First-principles data

1. HfSnS4 (C2/m): PBE+D3(BJ) cell volume V 267.4 Å³, number of formula units Z 2
2. NaZrS2 (R-3m): r2SCAN+SOC cell volume V (hexagonal axes) 237.7 Å³, number of formula units Z 3
3. AlBNAs (P3m1): r2SCAN cell volume V 49.44 Å³, number of formula units Z 1, volume per atom 12.36 Å³
4. Sc5HfMn4 (P4/mmm): PBEsol cell volume V 171.4 Å³, number of formula units Z 1